| Crystal | Space group | Functional | Result |
|---|---|---|---|
| PtNi3 | P4/mmm, no. 123 | PET-OMat-S (machine-learned potential) | cell volume 48.47 Å³; number of formula units Z 1 |
| strontium orthoplumbate (Sr2PbO4) | P2_1/m, no. 11 | GGA-PBEsol | unit cell volume 259.0 Å³; number of formula units Z 2; volume per atom 18.50 Å³ |
| PtAgCu2 | Cmmm, no. 65 | OFR2 | cell volume (8 atoms) 108.6 Å³ |
| LaCeO3 | P3m1 | GGA-PBEsol | volume of the conventional unit cell (5 atoms) 77.14 Å³; volume per atom 15.43 Å³ |